Calculated properties

With TPSSh, we obtain for Na<sub>3</sub>NbSe<sub>4</sub> in I-43m a computed band gap of 1.91 eV.

Calculations on ordered Mg<sub>0.5</sub>Zn<sub>1.5</sub>Ag in P6/mmm (cell parameters taken from MgPd<sub>2</sub>Zn<sub>3</sub>) with HSE06 hybrid DFT yield a computed band gap of 0.00 eV.

Calculations on NaInGeSe<sub>4</sub> in I-4 with HSE06 hybrid DFT yield a computed band gap of 2.70 eV.

Calculations on Lu<sub>2</sub>PbI<sub>2</sub> in R-3m ((0001) plane strained biaxially by -0.75%) with optB88-vdW yield a computed band gap of 0.00 eV.

With r²SCAN+rVV10, we obtain for Ba4SnSb4 in P42/nmc a computed band gap of 0.13 eV.

With r²SCAN+rVV10, we obtain for Eu7Er8TaTe16 in R-3m (remark: 4f levels left out) a computed band gap of 0.00 eV.

Calculations on Pd(IO<sub>3</sub>)<sub>2</sub> (palladium iodate) in Pbca with HSE06+D3 yield a computed band gap of 2.94 eV.

Calculations on Sr<sub>2</sub>CaRuO<sub>6</sub> in I4/m ((001) plane strained biaxially by -2.4%) with DFT (PBEsol) yield a computed band gap of 0.00 eV.

Calculations on ordered In<sub>0.375</sub>Ga<sub>0.625</sub>As<sub>0.875</sub>Sb<sub>0.125</sub> in Pm with DFT (PBEsol) yield a computed band gap of 0.00 eV.

Calculations on NaAgGaAlO4 in I-4 (I-4 order with 33% unlike pairs) with HSE06 hybrid DFT yield a computed band gap of 2.69 eV.

With r²SCAN+SOC, we obtain for InAl<sub>2</sub>PAs<sub>2</sub> in Immm (cell parameters taken from GaAl<sub>2</sub>PAs<sub>2</sub>) a computed band gap of 0.00 eV.

Calculations on Cu<sub>2</sub>CdSnSeS<sub>3</sub> in Cm with HSE06 hybrid DFT yield a computed band gap of 0.98 eV.